[r²SCAN] ordered Nb₂Sn₀.₅Ge₀.₅B [P6̄m2]: permittivity at 633 nm (ε1) = 7.7, permittivity at 633 nm (ε2) = 15
[HSE06] Ni₇Pt₅(001) surface [C2/m], t_film = 5.5 Å (remark: doubtful: the cells may be in different spin or electronic states, so their differences needn't come from the stated change): magnetic moment = 0.82 μB/atom
[r2SCAN with spin–orbit coupling] Ba₄Hf₃O₁₀ [I4/mmm]: valence spin splitting = 0.00 meV, valence spin splitting coefficient α = 0.00 eV Å, conduction spin splitting = 0.00 meV, conduction spin splitting coefficient α = 0.00 eV Å
[r²SCAN] HfZr9Sn2 [P4/mmm]: states at Fermi level with spin-orbit coupling = 1.08 per eV per atom
[revPBE] δ-aluminum oxyhydroxide [Pmn2₁]: formation energy = -2.07 eV/atom [experiment: AlO(OH) (boehmite, Cmcm): formation enthalpy -985.3 kJ/mol (298.15 K)]
[r²SCAN] Ba₁₆Ga₆O [C2]: largest atomic moment = 0.33 μB, magnetisation = 0.00 T, size of the spin polarisation at Fermi level = 71 %, lead of parallel spins over the best other order = 19 meV per magnetic atom
[r²SCAN] Au₂Sn₂Zn₃ [P6₃/mmc]: plasma frequency = 5.77 eV, rms Fermi velocity = 8.33 ×10⁵ m/s, resistivity times mean free path = 13.2 ×10⁻¹⁶ Ω m², lowest plasma frequency = 5.63 eV, highest plasma frequency = 6.05 eV, resistivity times mean free path along best axis = 11.4 ×10⁻¹⁶ Ω m²
[optB88-vdW] Ti2Mo2CN [Imm2], -3% biaxial strain in the (100) plane: volume = 12.3 Å³/atom
[r2SCAN+rVV10] PrS₆TbYb₂ [P2₁/m], T = 600 K: lattice thermal conductivity (a) = 1.7 W/(m K), lattice thermal conductivity (b) = 2.8 W/(m K), lattice thermal conductivity (c) = 2.0 W/(m K)
[r2SCAN+rVV10] C₂₂H₁₇N [C2]: gap slope with pressure = -64.2 meV/GPa, theoretical gap slope with log volume = 0.78 eV, theoretical least direct gap slope with log volume = 0.66 eV, hydrostatic bulk modulus = 12.1 GPa
[r²SCAN] Nb₂O₅Sr [P2/m]: magnetic moment = 0.00 μB/atom
[OFR2] MgGa5 [P-62m] (remark: doubtful): density of states within about 0.2 eV of the Fermi level = 0.355 states/eV per atom
[r²SCAN] Mn₃N₄Ni [Pm3̄m]: magnetic moment = 0.27 μB/atom
[r²SCAN] Ga₂Li [P6₂22]: density = 5.02 g/cm³, energy above competing phases = 133 meV/atom, cohesive energy = 2.58 eV/atom, states at Fermi level = 0.29 per eV per atom
[r2SCAN with HSE06's shift] amorphous Ge₂₄S₁₃Sb₁₉Se₄₄ (remark: a learned potential made the glass; this method failed a lab check: Tauc gap, between like materials): theoretical Tauc gap = 1.337 eV
[r2SCAN with HSE06 band edges] GeMgO₆Te [P3̄1c], V_O center (remark: further charges may be stable): unpaired electrons (charge +2) = 0.00, unpaired electrons (charge +1) = 1, unpaired electrons (charge 0) = 0.00